Simulation summary

formula  symmetry  functional  result
InGa2PBi2  I-4m2  r2SCAN meta-GGA  cell volume 355.1 Å³; number of formula units Z 2
Ni2GeSi  P21/m, no. 11  SevenNet-0 (machine-learned potential)  unit cell volume 103.2 Å³; number of formula units Z 2
In3AlP2Sb2  Cm  r2SCAN meta-GGA  cell volume 913.8 Å³; number of atoms in the cell 32
TiSnO4  P212121, no. 19  r2SCAN meta-GGA  volume of the unit cell (Z = 4) 281.4 Å³
Ba3Ga2As4  C2/m  r2SCAN+rVV10  cell volume (18 atoms) 522.4 Å³; volume per atom 29.02 Å³
chalcopyrite CuAlSe2  -  DFT-LDA  volume of the conventional unit cell (16 atoms) 330.8 Å³; volume per atom 20.67 Å³
Cs2AgCuTe2  Amm2  r2SCAN meta-GGA  cell volume 432.2 Å³; number of atoms in the cell 12; volume per atom 36.01 Å³
W4Mo3  C2/m, no. 12  DFT (PBEsol)  unit cell volume (Z = 2) 217.5 Å³